Q: What does r²SCAN+rVV10 give for C4H12AlLi in P21/c?
A: The conduction-band effective mass is 0.57 m₀.

Q: What does r²SCAN+rVV10 give for C3H10NO5P in P2_1/c?
A: The conduction-band effective mass is 5.10 m₀.

Q: What does LDA give for Sr2PBr in I4_1/amd?
A: The conduction-band effective mass is 0.34 m₀.

Task: estimate the r²SCAN+rVV10 result for C14H12N2O5 in P-1.
Answer: conduction-band effective mass 19.00 m₀

Task: estimate the r²SCAN+U+rVV10 result for VSn2RbF8 in P-1.
Answer: conduction-band effective mass 31.00 m₀

Q: What does r²SCAN+rVV10 give for C6H4Cl2MnN2 in P2_1/c?
A: The conduction-band effective mass is 2.70 m₀.

Q: What does r²SCAN+rVV10 give for Rb2GeBr6 in Fm-3m?
A: The conduction-band effective mass is 0.34 m₀.

Task: estimate the HSE06+D3 result for C7H16F3NO3S in P-1 (at 2 GPa).
Answer: conduction-band effective mass 1.09 m₀